Ag3Pd5 in #12, C2/m order with 46% unlike pairs by r2SCAN+D3(BJ) (remark: doubtful: it includes the strain energy of another functional's geometry) => energy relative to the Imm2 ordering -8.051 meV per atom